Computed values

We ran B3LYP on trigonal Cd4HgZnTe6 in P3m1 (uniaxial [0001] strain of +3%, laterally clamped) and found that its calculated smallest direct gap is 1.227 eV.
We ran HSE06 on InAl3N4 in Pmm2 and found that its calculated smallest direct gap is 3.326 eV.
When monoclinic YScN2 in C2/m ([010] axis strained uniaxially by -1.5%) is calculated with rVV10 (remark: doubtful: the gap is so narrow that the bands may be crossed or inverted), the calculated smallest direct gap is 0.565 eV.
When rhombohedral In5Ga2Sb5As2 in R3m (external pressure of 3 GPa) is calculated with HISS+SOC (remark: doubtful: the gap is so narrow that the bands may be crossed or inverted), the calculated smallest direct gap is 0.080 eV.
We ran HSE06 on orthorhombic CaZn4Se4Te in Imm2 ([100]–[010] shear strain: +4.5%) and found that its calculated smallest direct gap is 1.995 eV.
We ran HSE12 on tetragonal Tl2VSCl5 in I4mm and found that its calculated smallest direct gap is 2.549 eV.
We ran LDA on monoclinic RbAgTl2BrCl3 in Pm and found that its calculated smallest direct gap is 2.243 eV.
We ran HSE06 on orthorhombic CsRbLi2Br4 in Imm2 and found that its calculated smallest direct gap is 5.317 eV.
Experimentally, unstrained AlP (F-43m) has a smallest direct gap of 3.6 eV (298 K). We ran HSEsol on tetragonal AlP in P42/mnm ([001] axis strained uniaxially by +1.5%) and found that its calculated smallest direct gap is 2.257 eV.
We ran HSE06 on tetragonal Au2Bi2O2SSe in P4mm and found that its calculated smallest direct gap is 1.280 eV.
We ran LDA on monoclinic MoPt2Se5Te in Cm (uniaxial [010] strain of +1.5%, laterally clamped) (remark: doubtful: the gap is so narrow that the bands may be crossed or inverted) and found that its calculated smallest direct gap is 0.071 eV.
We ran HSE06 on ScIn2N3 in P-3m1 and found that its calculated smallest direct gap is 2.218 eV.
When KTlCl4 in I41/a (+4.5% biaxial strain in the (100) plane) is calculated with GW (G0W0 from PBE), the calculated smallest direct gap is 4.940 eV.
When orthorhombic C5H3Br2N in Fmm2 is calculated with rVV10, the calculated smallest direct gap is 3.551 eV.
We ran r2SCANh on In3Al2As2Sb3 in R3m and found that its calculated smallest direct gap is 0.300 eV.
When tetragonal Cd2GeSiN4 in I-4 (lattice parameters set to Zn2GeSiN4 values) is calculated with HSE06, the calculated smallest direct gap is 3.687 eV.